Computed values

| Crystal | Symmetry | Method | Remark | Result | lab value |
|---|---|---|---|---|---|
| Sc6C2NS3 | C2/m, #12 | DFT (r2SCAN) | - | C44 106 GPa; C55 106 GPa; C66 99.2 GPa; C15 -9.6 GPa; C25 9.6 GPa; C35 0.1 GPa | - |
| NbW | Fd-3m, #227 | PET-OMat-S (machine-learned potential) | - | min. optical phonon freq. at Γ (imag. as negative) 161.2 cm-1 | - |
| Mn2Co2Ni2InAl | P-4m2 | DFT (r2SCAN) | - | heat of formation -0.32 eV per atom | - |
| Cu2RuWO6 | P2/c | DFT (r2SCAN) | the magnetic order is undecided | maximum local magnetic moment 1.17 μB; net magnetization 0.18 T; Fermi-level spin polarization magnitude 99 %; energy of the lowest non-ferromagnetic order relative to the ferromagnetic state 0.0 meV per magnetic atom | - |
| Cu2CdIn2Se5 | Cm, #8 | SevenNet-l3i5 (machine-learned potential) | - | G_Hill 17.73 GPa; aggregate Young's modulus Y (VRH) 47.79 GPa; ν (Hill average) 0.348; longitudinal sound speed in the polycrystalline material 3.730 km s⁻¹; polycrystalline shear wave velocity 1.802 km s⁻¹; θD from the mean sound velocity 202.8 K | - |
| LiCa2Mn2Si5O14(OH) | P-1 | r2SCAN+U | - | calculated direct band gap 3.81 eV | - |
| TaNb12Sn3 | Pmmm, #47 | DFT (r2SCAN) | - | Ta-site Vzz -3.92 ×10²¹ V/m²; Ta quadrupolar asymmetry parameter ηQ 0.32; magnitude of CQ(Ta) 300 MHz; maximum tantalum nuclear quadrupole resonance (NQR) frequency 63.6 MHz | - |
| MnFe6Pd | Pmm2, #25 | BEEF-vdW | - | density of electronic states g(E) within roughly 0.2 eV on either side of the Fermi level 0.879 states/eV per atom; near-EF spin polarization -21.67 %; maximum atom-resolved spin moment 3.078 μB | - |
| K4Ac3PaSe8 | R-3m, #166 | r2SCAN+rVV10 | - | Ac-site Vzz 11.1 ×10²¹ V/m²; Ac quadrupolar asymmetry parameter ηQ 0.17 | - |
| CaZnIn | Pnma, #62 | DFT (r2SCAN) | - | C11 84.4 GPa; C12 19.1 GPa; C13 23.4 GPa; C22 105 GPa; C23 38.8 GPa; C33 94.7 GPa | - |
| Y2CuAg | P4/mmm, #123 | DFT (r2SCAN) | - | Ag-site Vzz -1.43 ×10²¹ V/m²; Ag quadrupolar asymmetry parameter ηQ 0.00 | - |
| ZnTe (zinc telluride) | P63mc, #186 | r2SCAN+rVV10 | - | effective hole mass parallel to the ab plane 0.69 m₀; c-axis hole effective mass 0.93 m₀ | ZnTe (F-43m): hole mass = 0.6 m_e (300 K); ZnTe (zincblende, F-43m): hole mass = 0.65 m_e (300 K) |